Calculated properties

Q: What does r2SCAN meta-GGA give for cubic TaMnFeSn (F-43m, no. 216) (temp. 600 K)?
A: The frequency below which phonons contribute 50% of κ_L is 72 cm⁻¹ and the frequency below which phonons contribute 90% of κ_L is 128 cm⁻¹.

Q: What does r2SCAN meta-GGA give for tetragonal Ca2Pt5P2 (P4/mmm, no. 123)?
A: The lightness in the CIE L*a*b* color space is 84, the a* is -3, the b* (CIELAB color) is 10 and the chroma (C*_ab) is 10.

Task: estimate the HSE06+D3(BJ) result for a nanosheet of monoclinic Ta2W2S7Se (Cm, no. 8) (N = 2 layers).
Answer: calculated minimum direct band gap 0.476 eV

Q: What does r2SCAN meta-GGA give for Ag2S2O7 (P-1)?
A: The stiffness coefficient c24 is -0.5 GPa, the stiffness coefficient c25 is 0.5 GPa, the stiffness coefficient c26 is -3.1 GPa, the stiffness coefficient c34 is 0.7 GPa, the stiffness coefficient c35 is 3.5 GPa and the stiffness coefficient c36 is -4.6 GPa.

Q: What does r2SCAN meta-GGA give for hexagonal TiCoGe (P-62m, no. 189)?
A: The lightness in the CIE L*a*b* color space is 79, the a* is 2, the b* (CIELAB color) is -1 and the chroma (C*_ab) is 2.

Task: estimate the r2SCAN meta-GGA result for cubic Ti2FeCo (Fm-3m, no. 225).
Answer: C_abs/V of a small sphere in water (400–700 nm) 9.4 μm²/μm³ and C_abs/V of a small sphere in water (700–1350 nm) 4.5 μm²/μm³

Task: estimate the r2SCAN meta-GGA result for tetragonal Y2MgSe3 (I4/mmm, no. 139).
Answer: principal EFG component V_zz at the Y site 2.88 ×10²¹ V/m², η_Q(Y) 0.00, principal EFG component V_zz at the Mg site -0.12 ×10²¹ V/m², η_Q(Mg) 0.00, magnitude of C_Q(Mg) 0.576 MHz and highest nuclear quadrupole resonance frequency of magnesium 0.173 MHz

Task: estimate the r2SCAN meta-GGA result for orthorhombic Ca2NiSn6 (Amm2, no. 38).
Answer: atomic volume 26.1 Å³/atom

Q: What does r2SCAN+U+rVV10 give for monoclinic Fe3(PO4)2·8H2O (C2/m, no. 12)?
A: The net spin moment is 0.11 μB/atom.

Q: What does HSE06 hybrid DFT give for tetragonal Ti2HfNi (P4/mmm, no. 123)?
A: The N(E) within ~0.2 eV of E_F is 0.712 states/eV per atom, the average Fermi velocity is 3.100 10⁵ m/s, the Hill shear modulus is 60.36 GPa, the polycrystalline Young's modulus (Hill) is 157.3 GPa, the second-order elastic constant C11 is 239.6 GPa and the second-order elastic constant C12 is 78.78 GPa.

Q: What does HSE06 hybrid DFT give for monoclinic MnMoO(PO4) (C2/c, no. 15)?
A: The calculated bandgap energy is 2.56 eV.

Q: What does r2SCAN meta-GGA give for a (001)-oriented surface of paolovite (Pd2Sn) (terminated by Pd over Sn)?
A: The surface formation energy is 1.26 J m-2.

Task: estimate the PET-OMat-S (machine-learned potential) result for Ta4Pt3 (P6/mmm).
Answer: frequency of the lowest Γ-point optical mode (negative values denote imaginary frequencies) 44.15 cm⁻¹

Q: What does r2SCAN+rVV10 give for monoclinic Ba4PI2Br (P2/m, no. 10)?
A: The number of electrons in occupied 4p states per Br atom is 5.7 and the E_F-referenced center of mass of the occupied Br 4p partial DOS is -6.39 eV.

Task: estimate the r2SCAN+rVV10 and r2SCAN result for PtS2 (R-3m).
Answer: strongest IR peak position 317 cm⁻¹, integrated intensity of the strongest infrared absorption band 310 km/mol, sum of IR intensities 310 km/mol and ω_LO,max 332 cm⁻¹

Q: What does r2SCAN+rVV10 give for Ni3P (110) on LaSF (001) (remark: this method failed a lab check: work of separation)?
A: The work of separation W_sep is 1.34 J m-2.

Task: estimate the r2SCAN meta-GGA result for Nb2Pt9Al (P4/mmm).
Answer: number of electrons in occupied 4d states per Nb atom 4.0, E_F-referenced center of mass of the occupied Nb 4d partial DOS -4.34 eV, number of electrons in occupied 5d states per Pt atom 8.9, E_F-referenced center of mass of the occupied Pt 5d partial DOS -4.31 eV, number of electrons in occupied 3p states per Al atom 2.2 and E_F-referenced center of mass of the occupied Al 3p partial DOS -5.32 eV

Q: What does r2SCAN+rVV10 give for orthorhombic Y3ScSb2 (Immm, no. 71)?
A: The interband part of Im ε(ω) at a photon energy of 0.5 eV is 24, the interband part of Im ε(ω) at a photon energy of 0.75 eV is 18, the interband part of Im ε(ω) at a photon energy of 1 eV is 19, the interband part of Im ε(ω) at a photon energy of 1.25 eV is 14, the interband part of Im ε(ω) at a photon energy of 1.5 eV is 13 and the interband part of Im ε(ω) at a photon energy of 2 eV is 8.4.

Q: What does r2SCAN meta-GGA give for orthorhombic Zr3Rh2PdZn2Al (Amm2, no. 38)?
A: The mean Zr Bader volume is 14.1 Å3, the mean Rh Bader volume is 23.6 Å3, the mean Pd Bader volume is 22.9 Å3, the mean Zn Bader volume is 15.4 Å3 and the mean Al Bader volume is 9.9 Å3.

Q: What does r2SCAN+U give for type-d KCuF3?
A: The principal EFG component V_zz at the K site is -0.09 ×10²¹ V/m², the η_Q(K) is 0.00, the magnitude of C_Q(K) is 0.132 MHz, the highest nuclear quadrupole resonance frequency of potassium is 0.066 MHz, the principal EFG component V_zz at the Cu site is -21.9 ×10²¹ V/m² and the η_Q(Cu) is 0.56.

Q: What does HSE06 + spin-orbit coupling give for the Ge/InxGa1−xP (x = 0.75) interface, (110) orientation, at the in-plane lattice constant of In0.75Ga0.25P (remark: this method failed a lab check: barrier for electrons)?
A: The E_c(In0.75Ga0.25P) - E_c(Ge) is 0.249 eV.

Q: What does r2SCAN+rVV10 give for La4AuSe3 (P2/c)?
A: The ρλ product along the least favorable axis is 48.7 ×10⁻¹⁶ Ω m².

Task: estimate the isotropic Eliashberg theory in r2SCAN result for rhombohedral Y2Sc3Se5 (R-3m, no. 166).
Answer: superconducting critical temperature T_c from the isotropic Eliashberg equations 8.4 K

Task: estimate the r2SCAN+rVV10 with HSE06 band edges result for Pnma BaCO3(001) on P63mc GaN(10-10).
Answer: E_v(BaCO3) - E_v(GaN) -1.35 eV and E_c(BaCO3) - E_c(GaN) 1.71 eV